Computed values

Task: estimate the DFT (r2SCAN) result for BiNbSe2 [R-3m].
Answer: bismuth 6s occupation number per atom 1.9, occupied Bi 6s band center relative to the Fermi level -11.15 eV, bismuth 6p occupation number per atom 2.9, occupied Bi 6p band center relative to the Fermi level -3.02 eV, niobium 4d occupation number per atom 4.2 and occupied Nb 4d band center relative to the Fermi level -3.30 eV

Q: What does DFT (r2SCAN) give for Nb6Cr5Al [Immm]?
A: The niobium 4d occupation number per atom is 4.3, the occupied Nb 4d band center relative to the Fermi level is -2.14 eV, the chromium 3d occupation number per atom is 5.2, the occupied Cr 3d band center relative to the Fermi level is -1.47 eV, the aluminum 3p occupation number per atom is 2.3 and the occupied Al 3p band center relative to the Fermi level is -2.81 eV.

Q: What does DFT (r2SCAN) give for Sr2GeO4 [Pnma]?
A: The germanium 4s occupation number per atom is 0.5, the barycentre of the filled part of the Ge 4s band referenced to the valence band edge E_v is -5.86 eV, the germanium 4p occupation number per atom is 1.0, the barycentre of the filled part of the Ge 4p band referenced to the valence band edge E_v is -3.11 eV, the oxygen 2p occupation number per atom is 5.2 and the barycentre of the filled part of the O 2p band referenced to the valence band edge E_v is -1.43 eV.

Q: What does DFT (r2SCAN) give for NiRuZnGa [Pmmm]?
A: The nickel 3d occupation number per atom is 9.0, the occupied Ni 3d band center relative to the Fermi level is -1.48 eV, the ruthenium 4d occupation number per atom is 7.7, the occupied Ru 4d band center relative to the Fermi level is -2.19 eV, the zinc 3d occupation number per atom is 9.9 and the occupied Zn 3d band center relative to the Fermi level is -7.13 eV.